Within HISS, CaYIr₄ (space group F4̄3m, cubic) is found to have a volume of the unit cell (24 atoms) of 420.6 Å³. Zr₄FeNi (space group I422, tetragonal) was studied in HISS, where its volume of the unit cell equals 224.7 Å³ and its number of atoms in the cell equals 12. LiNbO3-type ZnTiO₃ (space group R3c, rhombohedral) was studied in MACE-MPA-0 (machine-learned potential), where its volume of the unit cell (hexagonal axes, 30 atoms) equals 319.9 Å³ and its volume per atom equals 10.66 Å³. Within PET-OMat-S (machine-learned potential), Hf₂Cu₂GeSiAs₂ (space group P4̄m2, tetragonal) is found to have a volume of the unit cell of 130.4 Å³ and a number of formula units Z of 1. RbLaSi(CN2)4 (space group I-4) was studied in r2SCAN, where its volume of the unit cell (Z = 2) equals 497.7 Å³. Sn(SO₄)₂ (space group C2/c, monoclinic) was studied in r2SCAN+rVV10, where its volume of the unit cell (Z = 4) equals 592.2 Å³. Within HSEsol, BiCuW₂O₈ (space group P2/c, monoclinic) is found to have a volume of the unit cell (24 atoms) of 300.7 Å³ and a volume per atom of 12.53 Å³. Within r2SCAN, LuAg₄ (space group I4/m, tetragonal) is found to have a volume of the unit cell of 186.1 Å³ and a number of atoms in the cell of 10. Within PBE, TiCrS₂ (space group P3̄m1, trigonal) is found to have a volume of the unit cell (4 atoms) of 59.24 Å³. MgCd₂ZnTe₄ (space group R3m, rhombohedral) was studied in LDA, where its volume of the unit cell (hexagonal axes, 24 atoms) equals 764.1 Å³. HfCoVSi₂ (space group I4̄m2, tetragonal) was studied in MACE-MPA-0 (machine-learned potential), where its volume of the unit cell equals 144.6 Å³ and its number of formula units Z equals 2. Within r2SCAN, Γ phase (Fe₄Zn₉) is found to have a volume of the unit cell of 700.4 Å³ and a number of formula units Z of 4. AuSnSb (space group F4̄3m, cubic) was studied in revTPSS, where its volume of the unit cell equals 305.7 Å³ and its number of atoms in the cell equals 12. Within SevenNet-l3i5 (machine-learned potential), InB5AsSb5 (space group P3m1) is found to have a volume of the unit cell of 237.4 Å³, a number of atoms in the cell of 12 and a volume per atom of 19.78 Å³. Within PBEsol, LiYPdGe (space group F4̄3m, cubic) is found to have a volume of the unit cell (16 atoms) of 267.0 Å³. Within rev-vdW-DF2, Te (space group C2/c) is found to have a volume of the unit cell (40 atoms) of 1464 Å³ and a volume per atom of 36.59 Å³. Within PBEsol, MnFeCoNi (space group Pmm2) is found to have a volume of the unit cell of 42.58 Å³ and a number of atoms in the cell of 4. CsRbK₂Sr₄Bi₄ (space group I4mm, tetragonal) was studied in PET-OMAD-S+D3(BJ) (machine-learned potential), where its volume of the unit cell equals 1028 Å³, its number of atoms in the cell equals 24 and its volume per atom equals 42.85 Å³. TaMnPt₂ (space group I4/mmm, tetragonal) was studied in r2SCAN, where its volume of the unit cell (Z = 2) equals 121.9 Å³ and its volume per atom equals 15.24 Å³. La₂NiCuGe₂ (space group P6̄m2, hexagonal) was studied in PET-OMat-S (machine-learned potential), where its volume of the unit cell equals 130.5 Å³ and its number of atoms in the cell equals 6. CdAg₃ (space group Pm3̄m, cubic) was studied in r2SCAN, where its volume of the unit cell equals 71.92 Å³ and its number of atoms in the cell equals 4. CsCl-type InLa (space group Pm-3m) was studied in r2SCAN, where its volume of the unit cell equals 62.03 Å³ and its number of formula units Z equals 1. Within r2SCAN, Pd₄Al₃Ge (space group R3, rhombohedral) is found to have a volume of the unit cell (hexagonal axes, Z = 3) of 349.7 Å³. VH (space group Cccm, orthorhombic) was studied in PET-OMAD-S (machine-learned potential), where its volume of the unit cell equals 61.74 Å³ and its number of formula units Z equals 4. Within r2SCAN, CsLi2F3 (space group Cmc21) is found to have a volume of the unit cell of 343.7 Å³ and a number of formula units Z of 4. Within r2SCAN, Ca₅Cd₂ (space group Ibam, orthorhombic) is found to have a volume of the unit cell (28 atoms) of 943.0 Å³ and a volume per atom of 33.68 Å³. Ba2PtZn (space group Amm2) was studied in PBEsol, where its volume of the unit cell (8 atoms) equals 249.0 Å³. AsTe (space group Fm3̄m, cubic) was studied in vdW-DF3-opt2, where its volume of the unit cell (Z = 4) equals 207.3 Å³. Within r2SCAN, WMoAl₂B₂ (space group Amm2, orthorhombic) is found to have a volume of the unit cell of 138.5 Å³ and a number of formula units Z of 2. Mo₈P₅ (space group Pm, monoclinic) was studied in r2SCAN, where its volume of the unit cell (13 atoms) equals 185.8 Å³. LuSbO₄ (space group C2/c, monoclinic) was studied in revPBE0+SOC, where its volume of the unit cell (Z = 4) equals 292.2 Å³. α-Ga₂O₃ (space group R3̄c, rhombohedral) was studied in PBE, where its volume of the unit cell (hexagonal axes) equals 306.6 Å³ and its number of atoms in the cell equals 30.